r2SCAN meta-GGA predicts that Mg<sub>7</sub>Se<sub>5</sub>Te<sub>2</sub> (R3m, No. 160) (+2% uniaxial strain along [11-20]) has an avg. transverse strain ε<sub>T</sub> of -0.672 %.